Calculated properties

Calculations on CsK2InBr4 [P2/m, No. 10] with r²SCAN+rVV10 yield a mean electron mass of 0.69 m_e.
With PET-OMat-S (machine-learned potential), we obtain for In3GaAl4SbAs7 [Pm, No. 6] (ε_biax = +2.4% in the (100) plane) a volume of 27 Å³/atom.
Calculations on hexagonal C (0001) on a Ba3Nb2O8 (0001) substrate with r²SCAN+rVV10 with HSE06 band edges (remark: this method failed a lab check: a barrier's change between two metals on one substrate) yield an electron barrier of 4.70 eV and a hole barrier of 1.49 eV.
With rMS-RPBEl, we obtain for NiCuIn4 [P4/mmm, No. 123] an energy of formation of -0.1 eV/atom.
With r2SCAN meta-GGA, we obtain for the (102) surface of Ru3Si [P4/mmm] a surface energy of 2.2 J/m2.
Calculations on KPbB5O9 [P21/c, No. 14] with r²SCAN shifted to the HSE06 gap + SOC yield a refractive index at 589 nm (along b) of 1.69, a refractive index at 589 nm (at 29° from c) of 1.70 and a refractive index at 589 nm (at 33° from a) of 1.73.
Calculations on YbPtZn [Pnma, No. 62] with r2SCAN meta-GGA yield a bulk modulus of 101 GPa.
With r2SCAN meta-GGA, we obtain for TiAgB [R-3m, No. 166] an interband ε2 (3 eV) of 12 and an interband ε2 (5 eV) of 7.6.